Task: estimate the r²SCAN+U result for brownmillerite Sr$_{2}$Co$_{2}$O$_{5}$ (space group #62).
Answer: total magnetic moment per formula unit 0.00 μB

Q: What does r²SCAN+rVV10 give for rhombohedral KNa$_{3}$Pb$_{4}$Te$_{2}$Se$_{4}$ (space group #166)?
A: The total magnetic moment per formula unit is 0.00 μB.

Q: What does r²SCAN+U give for tetragonal Bi$_{2}$Mn$_{12}$O$_{25}$ (space group #87) (remark: the magnetic order is undecided)?
A: The total magnetic moment per formula unit is 40.00 μB.

Task: estimate the DFT (r2SCAN) result for tetragonal NaPtGa$_{2}$Al$_{4}$ (space group #123).
Answer: total magnetic moment per formula unit 0.00 μB

Task: estimate the hybrid DFT (HSE06) result for tetragonal SrMnPdAs$_{2}$ (space group #119) (remark: other calculations of this phase find no net moment).
Answer: total magnetic moment per formula unit 4.05 μB

Q: What does DFT (r2SCAN) give for rhombohedral TiSn(BO$_{3}$)$_{2}$ (space group #148)?
A: The total magnetic moment per formula unit is 0.00 μB.

Task: estimate the DFT (r2SCAN) result for VCu5AgBe3 (space group P4mm, no. 99).
Answer: total magnetic moment per formula unit 0.00 μB

Task: estimate the HSE12s result for tetragonal Sc$_{2}$CoAg (space group #123) (remark: doubtful; other calculations of this phase find no net moment).
Answer: total magnetic moment per formula unit 1.09 μB

Q: What does HSEsol give for tetragonal double perovskite Sr$_{2}$GaSbO$_{6}$?
A: The total magnetic moment per formula unit is 0.00 μB.

Task: estimate the PBE+U result for cubic Eu$_{3}$Zn$_{3}$Sb$_{4}$ (space group #220).
Answer: total magnetic moment per formula unit 0.00 μB

Q: What does r²SCAN+U give for spinel CoCr$_{2}$O$_{4}$ (space group #227)?
A: The total magnetic moment per formula unit is 3.00 μB.

Task: estimate the DFT (r2SCAN) result for tetragonal MnCoNi (space group #129).
Answer: total magnetic moment per formula unit 6.3 μB

Task: estimate the HSE06+D3 result for Al2GeS (space group I-42d).
Answer: total magnetic moment per formula unit 0.00 μB

Task: estimate the r²SCAN+rVV10 result for GaNbTe3 (space group C2/m).
Answer: total magnetic moment per formula unit 0.00 μB

Task: estimate the DFT (r2SCAN) result for tetragonal Ta$_{5}$Ru$_{14}$Sn$_{9}$ (space group #139) (remark: the magnetic order is undecided).
Answer: total magnetic moment per formula unit 0.00 μB

Task: estimate the DFT (PBE) result for ZrCr3N4 (space group Cmmm) (remark: not the ground state).
Answer: total magnetic moment per formula unit 8.17 μB

Q: What does DFT (r2SCAN) give for orthorhombic Cs$_{2}$BaS$_{2}$ (space group #72)?
A: The total magnetic moment per formula unit is 0.00 μB.

Task: estimate the r²SCAN+rVV10 result for tetragonal Mg$_{2}$CoCuSb$_{2}$ (space group #115).
Answer: total magnetic moment per formula unit 0.00 μB

Task: estimate the hybrid DFT (HSE06) result for RbK2Tl2In2I7 (space group I4/mmm).
Answer: total magnetic moment per formula unit 0.00 μB

Task: estimate the DFT (r2SCAN) result for rhombohedral Y$_{2}$AsS (space group #166).
Answer: total magnetic moment per formula unit 0.00 μB

Task: estimate the DFT (r2SCAN) result for tetragonal Cu$_{2}$CoI$_{4}$ (space group #121).
Answer: total magnetic moment per formula unit 0.00 μB

Task: estimate the DFT (r2SCAN) result for MgHfF6 (space group Fm-3m).
Answer: total magnetic moment per formula unit 0.00 μB

Q: What does r²SCAN+rVV10 give for SrRh2Bi2 (space group I4/mmm) (remark: the magnetic order is undecided)?
A: The total magnetic moment per formula unit is 0.91 μB.

Task: estimate the DFT (r2SCAN) result for tetragonal Na$_{2}$Mg$_{3}$Pb$_{2}$ (space group #112).
Answer: total magnetic moment per formula unit 0.00 μB

Task: estimate the DFT (r2SCAN) result for tetragonal CaNi$_{2}$O$_{4}$ (space group #88) (remark: other calculations of this phase find no net moment).
Answer: total magnetic moment per formula unit 2.00 μB

Task: estimate the r²SCAN+rVV10 result for monoclinic KNa$_{2}$BiO$_{4}$ (space group #12).
Answer: total magnetic moment per formula unit 0.00 μB

Task: estimate the DFT (r2SCAN) result for hexagonal Be$_{3}$In$_{2}$O$_{4}$ (space group #194).
Answer: total magnetic moment per formula unit 0.00 μB

Q: What does PBEsol+SOC give for rhombohedral CsUF$_{6}$ (space group #148)?
A: The total magnetic moment per formula unit is 0.77 μB.

Task: estimate the DFT (r2SCAN) result for cubic WFe$_{22}$B$_{6}$ (space group #216).
Answer: total magnetic moment per formula unit 52.06 μB

Task: estimate the DFT (PBEsol) result for Pd2MnGa (space group Fm-3m) (remark: another spin order may be lower).
Answer: total magnetic moment per formula unit 4.13 μB

Q: What does r²SCAN+rVV10 give for RbSbO3 (space group Pnn2)?
A: The total magnetic moment per formula unit is 0.00 μB.

Q: What does DFT (r2SCAN) give for orthorhombic AgPbScS$_{3}$ (space group #44)?
A: The total magnetic moment per formula unit is 0.00 μB.